First-principles data

| crystal | symmetry | method | exfoliation energy [meV/Å²] |
|---|---|---|---|
| BC$_{2}$N | Pm, no. 6 | r2SCAN+rVV10 | 23.6 |
| Gd2CBr2 | P-3m1 | r2SCAN+rVV10 | 14.7 |